alpha-samarium metaborate
functional: PBE0
volume of the unit cell (40 atoms): 397.2 Å³
volume per atom: 9.930 Å³

CsAuCaTe2 (space group Cmme)
functional: vdW-DF3-opt2
volume of the unit cell (Z = 4): 762.2 Å³

CdSb-type zinc monoantimonide
functional: PET-OMat-S+D3(BJ) (machine-learned potential)
volume of the unit cell: 383.4 Å³
number of atoms in the cell: 16

monoclinic intermetallic Au$_{6}$In$_{2}$Ag (space group C2/m)
functional: DFT-r2SCAN
unit cell volume: 333.5 Å³
number of atoms in the cell: 18
volume per atom: 18.53 Å³

trigonal ScGaBN$_{3}$ (space group P3m1)
functional: DFT-r2SCAN
conventional cell volume: 63.59 Å³
number of atoms in the cell: 6

tetragonal barium zirconium ruthenium oxide (Ba$_{2}$ZrRuO$_{6}$) (space group P4/mmm)
functional: DFT-PBE
unit cell volume (10 atoms): 142.7 Å³

cubic PbZrO3 (space group Pm-3m)
functional: SevenNet-l3i5 (machine-learned potential)
cell volume (5 atoms): 74.61 Å³

orthorhombic strontium magnesium zinc fluoride (SrMgZn$_{2}$F$_{8}$) (space group Cmmm)
functional: DFT-r2SCAN
unit cell volume: 312.7 Å³
number of atoms in the cell: 24

trigonal titanium tantalum indium carbide (TiTaInC) (space group P-3m1)
functional: DFT-r2SCAN
volume of the unit cell (8 atoms): 122.1 Å³

CaZr2SO8 (space group Cmmm)
functional: DFT-HSE06
cell volume (24 atoms): 271.7 Å³

cubic barium silver antimonide (Ba$_{2}$AgSb) (space group Fm-3m)
functional: DFT-r2SCAN
unit cell volume: 577.0 Å³
number of formula units Z: 4

Ta2W4Mo3 (space group I4mm)
functional: DFT-r2SCAN
volume of the conventional unit cell: 291.1 Å³
number of formula units Z: 2

monoclinic cyanobenzene (C$_{7}$H$_{5}$N) (space group Pc)
functional: PET-MAD-S 1.6+D3(BJ) (machine-learned potential)
volume of the unit cell (Z = 2): 272.7 Å³

orthorhombic Th$_{6}$O$_{3}$N$_{3}$Te$_{8}$ (space group Amm2)
functional: r2SCAN+rVV10
unit cell volume (40 atoms): 940.8 Å³
volume per atom: 23.52 Å³

CsCl-type InY
functional: SevenNet-l3i5 (machine-learned potential)
volume of the unit cell: 53.67 Å³
number of atoms in the cell: 2
volume per atom: 26.84 Å³

monoclinic Ga$_{2}$In$_{2}$PSbAs$_{2}$ (space group Pm)
functional: PET-OMat-S (machine-learned potential)
unit-cell volume: 219.1 Å³
number of formula units Z: 1

orthorhombic intermetallic Ca$_{2}$LaAg (space group Cmcm)
functional: DFT-r2SCAN
unit cell volume (Z = 4): 548.2 Å³

monoclinic Ti$_{5}$S$_{4}$Se$_{6}$ (space group C2/m)
functional: rev-vdW-DF2
conventional cell volume: 612.9 Å³
number of formula units Z: 2

rhombohedral KIBr$_{2}$ (space group R-3m)
functional: DFT-HSE06
unit-cell volume (hexagonal axes, Z = 3): 601.2 Å³

Sr-åkermanite (distrontium magnesium disilicate)
functional: r2SCAN+rVV10
unit cell volume (24 atoms): 328.1 Å³
volume per atom: 13.67 Å³

orthorhombic nickel monogermanide
functional: OFR2
volume of the unit cell: 105.2 Å³
number of atoms in the cell: 8

RuCuAl2 (space group P4/mmm)
functional: DFT-r2SCAN
volume of the unit cell: 52.49 Å³
number of atoms in the cell: 4

hexagonal intermetallic FeCo$_{7}$ (space group P-6m2)
functional: DFT-r2SCAN
volume of the conventional unit cell: 86.50 Å³
number of formula units Z: 1

rhombohedral lanthanum yttrium selenide (LaYSe$_{2}$) (space group R-3m)
functional: DFT-r2SCAN
cell volume (hexagonal axes, 12 atoms): 313.0 Å³

Ba2Sr2P2O (space group I4/mmm)
functional: SevenNet-0 (machine-learned potential)
conventional cell volume (Z = 2): 402.8 Å³
volume per atom: 28.77 Å³

zircon-type lutetium orthophosphate (space group I4$_{1}$/amd)
functional: PBE0
cell volume: 277.2 Å³
number of atoms in the cell: 24

trigonal intermetallic NiRhAl$_{2}$ (space group P3m1)
functional: OFR2
volume of the conventional unit cell (4 atoms): 53.69 Å³
volume per atom: 13.42 Å³

cubic copper(I) arsenide (Cu$_{3}$As) (space group Pm-3m)
functional: DFT-r2SCAN
volume of the unit cell (4 atoms): 92.95 Å³
volume per atom: 23.24 Å³

rhombohedral AlIn$_{4}$NSb$_{4}$ (space group R3m)
functional: DFT-PBEsol
cell volume (hexagonal axes): 887.8 Å³
number of atoms in the cell: 30

tetragonal metallic lead (Pb) (space group I4/mmm)
functional: optB88-vdW
volume of the conventional unit cell: 64.82 Å³
number of atoms in the cell: 2

hexagonal platinum lead germanide (Pt$_{2}$PbGe$_{2}$) (space group P6$_{3}$/mmc)
functional: DFT-HSE06
volume of the unit cell (Z = 2): 196.2 Å³

triclinic C$_{6}$H$_{6}$Br$_{2}$N$_{2}$O (space group P-1)
functional: HSE06+D3(BJ)
unit cell volume: 407.6 Å³
number of atoms in the cell: 34
volume per atom: 11.99 Å³